Calculated properties

Ag1 La1 Se2 (P21/c, #14); r²SCAN+rVV10 (remark: without LO-TO splitting); top zone-centre optical mode: 190 cm⁻¹
B1 Li2 N2 Rb1 (I4/mmm, #139), at the lattice parameters of KLi2BN2; DFT (PBEsol) (remark: without LO-TO splitting); top zone-centre optical mode: 1688 cm⁻¹
Pt2 Si1 (P-62m, #189); r2SCAN meta-GGA (remark: has imaginary modes; without LO-TO splitting); top zone-centre optical mode: 389 cm⁻¹
Ba6 O8 Ti1 (Fm-3m, #225); SevenNet-l3i5 (machine-learned potential) (remark: without LO-TO splitting); top zone-centre optical mode: 509 cm⁻¹
Ag1 Al1 Cl4 (I-4, #82); SG4 (remark: without LO-TO splitting); top zone-centre optical mode: 475 cm⁻¹
Ge4 S1 Se4 Sn1 (R3m, #160), under uniaxial strain of +2.25% in the [1-100] direction, other dimensions fixed; r2SCAN meta-GGA (remark: without LO-TO splitting); top zone-centre optical mode: 252 cm⁻¹
ordered Cd0.25Hg0.75S (R3m, #160), pressurized to 0.5 GPa; Stillinger-Weber (force field) (remark: without LO-TO splitting); top zone-centre optical mode: 370 cm⁻¹
Cs2Al2P2S (C2/m), -1% biaxial strain in the (001) plane; DFT (PBEsol) (remark: without LO-TO splitting); top zone-centre optical mode: 444 cm⁻¹
CoAuIn4 (P4/mmm); PET-OMat-S (machine-learned potential) (remark: without LO-TO splitting); top zone-centre optical mode: 182 cm⁻¹
Mo1 S3 Se1 Ti1 (P3m1, #156); HSE06+D3(BJ) (remark: without LO-TO splitting); top zone-centre optical mode: 458 cm⁻¹
Cr2 Ni1 (Fd-3m, #227), at the lattice parameters of Cr2Ir; r2SCAN meta-GGA (remark: without LO-TO splitting); top zone-centre optical mode: 260 cm⁻¹
ordered Ga0.625Sc0.375N (P3m1, #156); r2SCAN meta-GGA (remark: without LO-TO splitting); top zone-centre optical mode: 735 cm⁻¹
I1 P1 Te1 (P3m1, #156); DFT-LDA (remark: without LO-TO splitting); top zone-centre optical mode: 318 cm⁻¹
Cd1 Hg1 Se4 Zn2 (P3m1, #156), sheared by +6.75% between the [11-20] and [1-100] axes; r2SCAN meta-GGA (remark: without LO-TO splitting); top zone-centre optical mode: 226 cm⁻¹
Cd1 Mg2 Te4 Zn1 (I-4, #82); DFT (PBEsol) (remark: without LO-TO splitting); top zone-centre optical mode: 259 cm⁻¹
O7 Sc2 Si2 (P21/c, #14); r2SCAN meta-GGA (remark: without LO-TO splitting); top zone-centre optical mode: 1209 cm⁻¹
Hf1 O8 Pb6 (Fm-3m, #225); r2SCAN meta-GGA (remark: without LO-TO splitting); top zone-centre optical mode: 560 cm⁻¹
Be2Mg2STe3 (P-4m2); vdW-DF3-opt1 (remark: without LO-TO splitting); top zone-centre optical mode: 481 cm⁻¹
F6 Fe1 In1 Sr1 (P3m1, #156), at the lattice parameters of BaInFeF6; DFT (PBEsol) (remark: without LO-TO splitting); top zone-centre optical mode: 478 cm⁻¹
Ca1 Mn2 O5 S2 Sr3 (I-4m2, #119); r2SCAN meta-GGA (remark: without LO-TO splitting); top zone-centre optical mode: 630 cm⁻¹
ordered Ta1.5Nb2.5Au (Amm2, #38); r2SCAN meta-GGA (remark: without LO-TO splitting); top zone-centre optical mode: 223 cm⁻¹
H1 O4 P1 Sn1 (P21/c, #14); r²SCAN+rVV10 (remark: without LO-TO splitting); top zone-centre optical mode: 2957 cm⁻¹
Ruddlesden-Popper Ba2ZrO4 (I4/mmm); r2SCAN meta-GGA (remark: without LO-TO splitting); top zone-centre optical mode: 533 cm⁻¹
Ba3 F10 Hf1 (Cmcm, #63); r2SCAN meta-GGA (remark: without LO-TO splitting); top zone-centre optical mode: 544 cm⁻¹